First-principles data

r²SCAN gives Co7Mn (space group Fm-3m) a unit cell volume (32 atoms) of 356.8 Å³.

LDA predicts that MoS2Se6W3 (space group Pmm2) has a volume of the conventional unit cell of 227.7 Å³ and a number of formula units Z of 1.

r2SCAN+rVV10 gives BiSbSe4Sn (space group R3m) a volume of the unit cell (hexagonal axes) of 560.7 Å³ and a number of atoms in the cell of 21.

HSEsol predicts that RbAu (space group Pm-3m) has a cell volume V (2 atoms) of 67.00 Å³.